Calculated properties

Q: What does r2SCAN with HSE06 band edges give for the Vac_Ba defect in Ba2VN3 [Cmce] (8f site at (0, 0.06, 0.15), most favorable growth conditions for the defect) (remark: further charges may be stable)?
A: The formation energy ΔE_f with the Fermi level at the center of the bandgap is 2.14 eV.

Task: estimate the r2SCAN+rVV10 with HSE06 band edges result for Se vacancy in CsAsSe2 [Pbca] (site 8c at 0.14 0.03 0.42, in the growth that favours it most) (remark: further charges may be stable).
Answer: formation energy ΔE_f with the Fermi level at the center of the bandgap 1.14 eV

Q: What does r2SCAN with HSE06 band edges give for Se on Sb's site in MgTa2Ir3Sb3 [Cc] (site 4a at 0.27 0.42 0.75, in the growth that favours it most)?
A: The formation energy ΔE_f with the Fermi level at the center of the bandgap is 2.48 eV.

Q: What does r2SCAN with HSE06 band edges give for the S_i defect in NaLuS2 [R-3m] (at the allowed chemical potentials that minimize its formation energy)?
A: The formation energy ΔE_f with the Fermi level at the center of the bandgap is 1.74 eV.

Task: estimate the r2SCAN with HSE06 band edges result for S on As's site in FeSi4As4 [P1] (site 1a at 0.16 0.02 0.31, in the growth that favours it most).
Answer: formation energy ΔE_f with the Fermi level at the center of the bandgap 0.67 eV

Q: What does r2SCAN with HSE06 band edges give for the S_O defect in Sc2O2S [P63/mmc] (at the allowed chemical potentials that minimize its formation energy)?
A: The formation energy ΔE_f with the Fermi level at the center of the bandgap is 2.31 eV.

Task: estimate the r2SCAN+rVV10 with HSE06 band edges result for Se vacancy in Ba2AlSbSe5 [Cmc21] (site 4a at 0 0.29 0.01, in the growth that favours it most) (remark: further charges may be stable).
Answer: formation energy ΔE_f with the Fermi level at the center of the bandgap 1.71 eV

Q: What does r2SCAN with HSE06 band edges give for the V_Te defect in cubic RuTe2 (at the allowed chemical potentials that minimize its formation energy)?
A: The formation energy ΔE_f with the Fermi level at the center of the bandgap is 2.58 eV.

Q: What does r2SCAN with HSE06 band edges give for N on As's site in SrGa2As2 [P2/m] (site 2n at 0.24 0.5 0.02, in the growth that favours it most)?
A: The formation energy ΔE_f with the Fermi level at the center of the bandgap is 1.71 eV.

Q: What does r2SCAN with HSE06 band edges give for the Ga_Nd defect in BaNdGaO4 [P212121] (at the allowed chemical potentials that minimize its formation energy)?
A: The formation energy ΔE_f with the Fermi level at the center of the bandgap is 2.64 eV.

Q: What does r2SCAN with HSE06 band edges give for the Ba_Rb defect in Rb2SbB3O8 [P21/c] (lattice site 4e (0.21, 0.1, 0.42), growth environment where the defect forms most readily)?
A: The formation energy ΔE_f with the Fermi level at the center of the bandgap is 0.26 eV.

Task: estimate the r2SCAN with HSE06 band edges result for the Al_Si defect in Cu3Ga3SiSe8 [P-4] (at the allowed chemical potentials that minimize its formation energy).
Answer: formation energy ΔE_f with the Fermi level at the center of the bandgap -0.31 eV

Task: estimate the r2SCAN+rVV10 with HSE06 band edges result for the Li_Mg defect in Mg2Cd2TeSe3 [C2] (at the allowed chemical potentials that minimize its formation energy) (remark: further charges may be stable).
Answer: formation energy ΔE_f with the Fermi level at the center of the bandgap 0.35 eV

Task: estimate the r2SCAN with HSE06 band edges result for the P_Si defect in BaSiN2 [Cmce] (at the allowed chemical potentials that minimize its formation energy).
Answer: formation energy ΔE_f with the Fermi level at the center of the bandgap 0.41 eV

Task: estimate the r2SCAN+rVV10 with HSE06 band edges result for the Nb_W defect in tungstenite (WS2) [P63/mmc] (at the allowed chemical potentials that minimize its formation energy).
Answer: formation energy ΔE_f with the Fermi level at the center of the bandgap -0.43 eV

Q: What does r2SCAN with HSE06 band edges give for the Tb_Na defect in K4Na2Si6O15 [C2/c] (at the allowed chemical potentials that minimize its formation energy) (remark: further charges may be stable)?
A: The formation energy ΔE_f with the Fermi level at the center of the bandgap is -0.57 eV.

Task: estimate the r2SCAN+rVV10 with HSE06 band edges result for the P_S defect in BaS2 [C2/c] (at the allowed chemical potentials that minimize its formation energy).
Answer: formation energy ΔE_f with the Fermi level at the center of the bandgap 3.25 eV

Q: What does r2SCAN+rVV10 with HSE06 band edges give for the V_Zn defect in CdZnTe2 [Cm] (Wyckoff site 2a, (x, y, z) = (0.49, 0, 0.49), atomic chemical potentials minimizing the defect formation energy)?
A: The formation energy ΔE_f with the Fermi level at the center of the bandgap is 0.60 eV.

Task: estimate the r2SCAN+rVV10 with HSE06 band edges result for the Pb_Bi defect in AgBi2Se3Cl [P21/m] (lattice site 2e (0.19, 0.25, 0.93), growth environment where the defect forms most readily).
Answer: formation energy ΔE_f with the Fermi level at the center of the bandgap 0.35 eV

Q: What does r2SCAN+rVV10 with HSE06 band edges give for the Te_Bi defect in LaBi3Te6 [P21/m] (lattice site 2e (0.96, 0.25, 0.7), growth environment where the defect forms most readily)?
A: The formation energy ΔE_f with the Fermi level at the center of the bandgap is 1.65 eV.

Task: estimate the r2SCAN+rVV10 with HSE06 band edges result for the Li_Hg defect in CuHg2AlSe4 [I-4] (growth environment most conducive to this defect, lattice site 2c (0, 0.5, 0.25)).
Answer: formation energy ΔE_f with the Fermi level at the center of the bandgap 0.27 eV

Task: estimate the r2SCAN with HSE06 band edges result for the V_Se defect in Sc2Se3 [Fddd] (lattice site 16e (0.37, 0.12, 0.12), growth environment where the defect forms most readily) (remark: further charges may be stable).
Answer: formation energy ΔE_f with the Fermi level at the center of the bandgap 0.90 eV

Task: estimate the r2SCAN+rVV10 with HSE06 band edges result for the Se_Br defect in K8At5Br3 [R-3m] (at the allowed chemical potentials that minimize its formation energy) (remark: further charges may be stable).
Answer: formation energy ΔE_f with the Fermi level at the center of the bandgap 0.69 eV

Q: What does r2SCAN with HSE06 band edges give for the Cl_O defect in scheelite ZrGeO4 (at the allowed chemical potentials that minimize its formation energy)?
A: The formation energy ΔE_f with the Fermi level at the center of the bandgap is 2.20 eV.